Q: What does r²SCAN give for Au6 Ba2 Pd1 Pt1 (C2/m, no. 12)?
A: The energy above hull is 36 meV/atom, the cohesive energy is 3.99 eV/atom, the states at Fermi level is 0.25 per eV per atom, the unenhanced Sommerfeld coefficient is 5.9 mJ/(mol K²), the density is 11.94 g/cm³ and the formation energy with spin-orbit coupling is -0.548 eV/atom.

Q: What does PBEsol+DMFT give for Hf2 Ru1 (P4/mmm, no. 123)?
A: The electronic heat capacity coefficient γ is 5.298 mJ/(mol K²).

Task: estimate the r²SCAN result for Al1 Sr2 Zn1 (Amm2, no. 38).
Answer: energy above hull 32 meV/atom, cohesive energy 2.36 eV/atom, states at Fermi level 0.73 per eV per atom, unenhanced Sommerfeld coefficient 6.84 mJ/(mol K²) and density 3.43 g/cm³

Q: What does PBEsol+DMFT give for Co1 Fe1 P2 Pd2 (P-4m2, no. 115)?
A: The electronic heat capacity coefficient γ is 10.278 mJ/(mol K²).